First-principles data

At the DFT (r2SCAN) level, MgBe2N2 (space group P-3m1, no. 164) shows an average frequency weighted by the Mg partial VDOS of 346 cm⁻¹, an average frequency weighted by the Be partial VDOS of 648 cm⁻¹ and an average frequency weighted by the N partial VDOS of 585 cm⁻¹. According to DFT (r2SCAN), Ba3SrSn2 (space group Ibam, no. 72) has a ⟨ω_ph⟩ of 75 cm⁻¹, a first-moment Debye temperature of 145 K, a largest frequency gap in the phonon band structure of 0 cm⁻¹, a ZPVE of 14.0 meV per atom and a gravimetric heat capacity at constant volume (298 K) of 0.200 J g⁻¹ K⁻¹. At the DFT (r2SCAN) level, CaBi4Si3O13 (space group P63) shows an average frequency weighted by the Ca partial VDOS of 204 cm⁻¹, an average frequency weighted by the Bi partial VDOS of 100 cm⁻¹, an average frequency weighted by the Si partial VDOS of 579 cm⁻¹ and an average frequency weighted by the O partial VDOS of 434 cm⁻¹. According to r2SCAN+rVV10, OsF6 (space group Pnma) has a ⟨ω_ph⟩ of 306 cm⁻¹, a first-moment Debye temperature of 586 K, a largest frequency gap in the phonon band structure of 136 cm⁻¹, a ZPVE of 56.8 meV per atom and a gravimetric heat capacity at constant volume (298 K) of 0.460 J g⁻¹ K⁻¹. At the r2SCAN+rVV10 level, BaSnTe2 (space group P21/c, no. 14) shows an average frequency weighted by the Ba partial VDOS of 78 cm⁻¹, an average frequency weighted by the Sn partial VDOS of 91 cm⁻¹ and an average frequency weighted by the Te partial VDOS of 88 cm⁻¹. According to DFT (r2SCAN), RbCd(NO2)3 (space group R3, no. 146) has an average frequency weighted by the Rb partial VDOS of 67 cm⁻¹, an average frequency weighted by the Cd partial VDOS of 114 cm⁻¹, an average frequency weighted by the N partial VDOS of 713 cm⁻¹ and an average frequency weighted by the O partial VDOS of 426 cm⁻¹. At the DFT (r2SCAN) level, AgPdF3 (space group P21/m, no. 11) shows an average frequency weighted by the Ag partial VDOS of 90 cm⁻¹, an average frequency weighted by the Pd partial VDOS of 191 cm⁻¹ and an average frequency weighted by the F partial VDOS of 290 cm⁻¹. According to DFT (r2SCAN), ScCoAl5 (space group P4/mmm, no. 123) has an average frequency weighted by the Sc partial VDOS of 239 cm⁻¹, an average frequency weighted by the Co partial VDOS of 225 cm⁻¹ and an average frequency weighted by the Al partial VDOS of 271 cm⁻¹. At the DFT (r2SCAN) level, Cu3Au-type TiIr3 shows an average frequency weighted by the Ti partial VDOS of 233 cm⁻¹ and an average frequency weighted by the Ir partial VDOS of 141 cm⁻¹. According to DFT (r2SCAN), Zr2TlC MAX phase has an average frequency weighted by the Zr partial VDOS of 193 cm⁻¹, an average frequency weighted by the Tl partial VDOS of 77 cm⁻¹ and an average frequency weighted by the C partial VDOS of 530 cm⁻¹. At the r2SCAN+rVV10 level, Na5CaBr7 (space group Cmcm, no. 63) shows an average frequency weighted by the Na partial VDOS of 155 cm⁻¹, an average frequency weighted by the Ca partial VDOS of 144 cm⁻¹ and an average frequency weighted by the Br partial VDOS of 90 cm⁻¹. According to r2SCAN+rVV10, ZnIn2Se2S2 (space group P1, no. 1) has an average frequency weighted by the Zn partial VDOS of 144 cm⁻¹, an average frequency weighted by the In partial VDOS of 126 cm⁻¹, an average frequency weighted by the Se partial VDOS of 151 cm⁻¹ and an average frequency weighted by the S partial VDOS of 250 cm⁻¹. At the DFT (r2SCAN) level, Ca4Al2Si2O11 (space group C2, no. 5) shows an average frequency weighted by the Ca partial VDOS of 211 cm⁻¹, an average frequency weighted by the Al partial VDOS of 421 cm⁻¹, an average frequency weighted by the Si partial VDOS of 597 cm⁻¹ and an average frequency weighted by the O partial VDOS of 470 cm⁻¹. According to DFT (r2SCAN), HfZr3C4 (space group Pm-3m, no. 221) has an average frequency weighted by the Hf partial VDOS of 151 cm⁻¹, an average frequency weighted by the Zr partial VDOS of 221 cm⁻¹ and an average frequency weighted by the C partial VDOS of 536 cm⁻¹. According to DFT (r2SCAN), MgInAlF6 (space group P312, no. 149) has an average frequency weighted by the Mg partial VDOS of 348 cm⁻¹, an average frequency weighted by the In partial VDOS of 51 cm⁻¹, an average frequency weighted by the Al partial VDOS of 455 cm⁻¹ and an average frequency weighted by the F partial VDOS of 313 cm⁻¹. According to DFT (r2SCAN), YZr5O12 (space group P1, no. 1) has an average frequency weighted by the Y partial VDOS of 185 cm⁻¹, an average frequency weighted by the Zr partial VDOS of 217 cm⁻¹ and an average frequency weighted by the O partial VDOS of 428 cm⁻¹. According to r2SCAN+rVV10, GaAlBi2 (space group R3m) has an average frequency weighted by the Ga partial VDOS of 152 cm⁻¹, an average frequency weighted by the Al partial VDOS of 261 cm⁻¹ and an average frequency weighted by the Bi partial VDOS of 83 cm⁻¹. According to r2SCAN+U, Ca3ZnMnO6 (space group R-3c, no. 167) has an average frequency weighted by the Ca partial VDOS of 225 cm⁻¹, an average frequency weighted by the Zn partial VDOS of 166 cm⁻¹, an average frequency weighted by the Mn partial VDOS of 353 cm⁻¹ and an average frequency weighted by the O partial VDOS of 401 cm⁻¹. According to r2SCAN+rVV10, ZnCl2 (space group Pna21, no. 33) has an average frequency weighted by the Zn partial VDOS of 150 cm⁻¹ and an average frequency weighted by the Cl partial VDOS of 183 cm⁻¹. According to r2SCAN+rVV10, CrHf3Se8 (space group R-3m, no. 166) has an average frequency weighted by the Cr partial VDOS of 194 cm⁻¹, an average frequency weighted by the Hf partial VDOS of 107 cm⁻¹ and an average frequency weighted by the Se partial VDOS of 151 cm⁻¹. At the r2SCAN+rVV10 level, Cs2LiPuI6 (space group C2/m, no. 12) shows an average frequency weighted by the Cs partial VDOS of 37 cm⁻¹, an average frequency weighted by the Li partial VDOS of 200 cm⁻¹, an average frequency weighted by the Pu partial VDOS of 82 cm⁻¹ and an average frequency weighted by the I partial VDOS of 66 cm⁻¹. According to r2SCAN+rVV10, Ca2Ga2O2Se3 (space group P-3m1, no. 164) has a ⟨ω_ph⟩ of 224 cm⁻¹, a first-moment Debye temperature of 429 K, a largest frequency gap in the phonon band structure of 355 cm⁻¹, a ZPVE of 41.6 meV per atom and a gravimetric heat capacity at constant volume (298 K) of 0.409 J g⁻¹ K⁻¹. According to r2SCAN+U, K2MnO4 (space group Pnma, no. 62) has a ⟨ω_ph⟩ of 315 cm⁻¹, a first-moment Debye temperature of 604 K, a largest frequency gap in the phonon band structure of 423 cm⁻¹, a ZPVE of 58.6 meV per atom and a gravimetric heat capacity at constant volume (298 K) of 0.704 J g⁻¹ K⁻¹. According to DFT (r2SCAN), MnTa4S8 (space group P63/mmc) has an average frequency weighted by the Mn partial VDOS of 150 cm⁻¹, an average frequency weighted by the Ta partial VDOS of 142 cm⁻¹ and an average frequency weighted by the S partial VDOS of 306 cm⁻¹.